1. CaZn2O3 [No. 156]: LDA (VWN) calculated Eg (direct) 1.199 eV
2. Ga2AlTe3 [No. 12]: a photovoltaic cell's simulation (drift-diffusion, with HSE06's gap and AMSET on r2SCAN's bands) PCE under a 405 nm laser 39.8 %, FF under 405 nm laser irradiation 87 %, Jsc/Pin (405 nm laser) 326 mA/W, PV cell open circuit voltage under laser light (λ = 405 nm) 1.41 V
3. Rb6I2BrCl2 [No. 12]: r2SCAN+rVV10 mean Bader atomic volume of rubidium 33.5 Å3, mean Bader atomic volume of iodine 64.1 Å3, mean Bader atomic volume of bromine 50.6 Å3, mean Bader atomic volume of chlorine 42.8 Å3
4. YZn5 [P63/mmc]: r²SCAN Y 4d electron count per atom (filled states) 2.9, centre of gravity of the occupied Y 4d states with respect to the Fermi energy -2.10 eV, Zn 3d electron count per atom (filled states) 10, centre of gravity of the occupied Zn 3d states with respect to the Fermi energy -7.66 eV